DFT results

monoclinic ordered Cd<sub>0.25</sub>Hg<sub>0.25</sub>Zn<sub>0.5</sub>Se (space group Cm); DFT-PBEsol; transverse speed of sound in a polycrystal: 1.773 km/s; elastic Debye temperature: 202.1 K
orthorhombic Zn<sub>6</sub>AgTi<sub>5</sub> (space group Immm); DFT-r2SCAN; elastic constant (C11): 155 GPa; elastic constant (C12): 106 GPa; elastic constant (C13): 80.4 GPa; elastic constant (C22): 129 GPa; elastic constant (C23): 98.2 GPa; elastic constant (C33): 158 GPa
trigonal InBi<sub>4</sub>Se<sub>7</sub> (space group P-3m1); r2SCAN+rVV10; unscreened plasma energy of free electrons: 1.57 eV; least unscreened plasma energy over polarisations: 0.64 eV; lowest plasmon: 16.33 eV; interband onset: 0.36 eV; sunlight absorbed by an opaque piece: 53 %; daylight through a 10 nm film: 22 %
orthorhombic RuFeLa (space group Imma); DFT-r2SCAN; plasma frequency: 2.37 eV; rms Fermi velocity: 2.51 ×10⁵ m/s; resistivity times mean free path: 24.0 ×10⁻¹⁶ Ω m²; lowest plasma frequency: 2.28 eV; highest plasma frequency: 2.53 eV; resistivity times mean free path along best axis: 22.2 ×10⁻¹⁶ Ω m²
monoclinic lanthanum yttrium oxide (space group P2/m); r2SCAN0; calculated band gap: 6.26 eV
rhombohedral ordered Rb<sub>0.25</sub>K<sub>0.75</sub>InSbH (space group R3m); DFT-PBEsol; mean electron mass: 0.07 electron masses
tetragonal ordered Mg<sub>0.5</sub>Cd<sub>0.5</sub>Te (space group I-42d), n-type carriers; HSE06 + SOC; Seebeck coefficient at 600 K (doping 1e+18 per cm³): -347 μV/K; Seebeck coefficient at 600 K (doping 1e+19 per cm³): -164 μV/K; Seebeck coefficient at 600 K (doping 1e+20 per cm³): -51 μV/K
ErMnO3 (space group Pnma); r2SCAN+U (remark: 4f levels left out; 4f moments left out); gap slope with pressure: -22.0 meV/GPa; calculated gap slope with log volume: 3.96 eV; calculated least direct gap slope with log volume: 3.91 eV; log moment slope with log volume: 0.16; hydrostatic bulk modulus: 180 GPa